Calculated properties

junction between GaN and Ga$_{0.8125}$In$_{0.1875}$N, pseudomorphic on GaN(0001) | HSE06 + spin-orbit coupling | computed energy gap of GaN: 3.22 eV
junction between Ga$_{0.8125}$Al$_{0.1875}$N and Al$_{0.75}$In$_{0.25}$N, pseudomorphic on GaN(0001) | HSE06 + spin-orbit coupling | computed energy gap of Ga0.8125Al0.1875N: 3.572 eV | computed energy gap of Al0.75In0.25N: 3.569 eV